DFT (r2SCAN) predicts that Mg5InGa4 (P4/mmm) has an absorptive part of the interband relative permittivity at 0.5 eV of 100, an absorptive part of the interband relative permittivity at 0.75 eV of 42, an absorptive part of the interband relative permittivity at 1 eV of 14, an absorptive part of the interband relative permittivity at 1.25 eV of 6.3, an absorptive part of the interband relative permittivity at 1.5 eV of 3.8 and an absorptive part of the interband relative permittivity at 2 eV of 2.0.
DFT (r2SCAN) gives TiVMoCo (P4mm) an absorptive part of the interband relative permittivity at 0.5 eV of 77, an absorptive part of the interband relative permittivity at 0.75 eV of 59, an absorptive part of the interband relative permittivity at 1 eV of 45, an absorptive part of the interband relative permittivity at 1.25 eV of 44, an absorptive part of the interband relative permittivity at 1.5 eV of 49 and an absorptive part of the interband relative permittivity at 2 eV of 34.